Calculated properties

| formula | space group | method | occupied Ni d-band center [eV] |
|---|---|---|---|
| Ni3Sn | No. 59 | DFT-r2SCAN | -1.79 |